AgSbTeO2F6 (P21/c, no. 14); r²SCAN; unit-cell volume: 679.8 Å³; number of atoms in the cell: 44; volume per atom: 15.45 Å³
Ni2AuSn4 (R-3m); PET-OMat-S (machine-learned potential); unit-cell volume (hexagonal axes, 21 atoms): 427.3 Å³
Mn2Rh4NiPd (Cmmm); GGA-PBEsol; unit-cell volume: 207.0 Å³; number of atoms in the cell: 16
chalcostibite-type copper antimony diselenide; SevenNet-l3i5 (machine-learned potential); unit-cell volume (Z = 4): 393.2 Å³; volume per atom: 24.57 Å³
ordered In0.75Ga0.25As0.5Sb0.5 (R3m, no. 160); PET-OMat-S (machine-learned potential); unit-cell volume (hexagonal axes): 755.0 Å³; number of atoms in the cell: 24
inverse perovskite Sr3SnO; N12; unit-cell volume: 132.6 Å³; number of formula units Z: 1; volume per atom: 26.53 Å³
Y3PdZn2 (P4/mmm, no. 123); PET-OMat-S (machine-learned potential); unit-cell volume (Z = 1): 134.7 Å³
Cu3BeI5 (P1); r²SCAN+rVV10; unit-cell volume: 516.4 Å³; number of atoms in the cell: 18
MgNd (P4/mmm, no. 123); GGA-PBEsol; unit-cell volume (Z = 1): 57.45 Å³
Zn3Si2S7 (P42/mnm, no. 136); r²SCAN; unit-cell volume: 1026 Å³; number of atoms in the cell: 48
Ge2Al2Te5 (P-3m1, no. 164); DFT-LDA; unit-cell volume: 235.2 Å³; number of formula units Z: 1
Si7C (P3m1, no. 156); MACE-MPA-0 (machine-learned potential); unit-cell volume: 143.9 Å³; number of atoms in the cell: 8
Co2NiPt2Cu (I4/mmm); EAM (force field); unit-cell volume (24 atoms): 291.5 Å³; volume per atom: 12.14 Å³
Ti3Co3GeSi2 (P-62m, no. 189); PET-OMat-S (machine-learned potential); unit-cell volume: 119.5 Å³; number of atoms in the cell: 9; volume per atom: 13.28 Å³
CoPd2 (I4/mmm, no. 139); MACE-MPA-0 (machine-learned potential); unit-cell volume (6 atoms): 84.48 Å³
TaTiGeSi3 (C2, no. 5); DFT-LDA; unit-cell volume (Z = 2): 170.2 Å³
NiRhVS4 (Imma, no. 74); r²SCAN; unit-cell volume: 463.1 Å³; number of atoms in the cell: 28; volume per atom: 16.54 Å³
rock-salt nickelous oxide; r²SCAN+D4; unit-cell volume (Z = 4): 71.60 Å³
ZrMnBe4 (F-43m); r²SCAN; unit-cell volume (Z = 4): 263.0 Å³
Au8Sn3 (C2/m, no. 12); r²SCAN; unit-cell volume (22 atoms): 434.3 Å³; volume per atom: 19.74 Å³
LiAsO3 (R3m); SevenNet-l3i5+D3(BJ) (machine-learned potential) (remark: doubtful: it relaxed to a cell whose proportions differ from the given one's by over 8%); unit-cell volume (hexagonal axes, 15 atoms): 147.1 Å³
ordered Hf0.5Zr0.5O2 (I41/a, no. 88); MACE-MPA-0+D3(BJ) (machine-learned potential); unit-cell volume: 271.5 Å³; number of atoms in the cell: 24
ordered Cs0.5Na0.5Li2As0.5P0.5 (Pmm2, no. 25); r²SCAN; unit-cell volume (8 atoms): 187.3 Å³
Y2O2(O2) (P-3m1, no. 164); r²SCAN; unit-cell volume (Z = 1): 81.72 Å³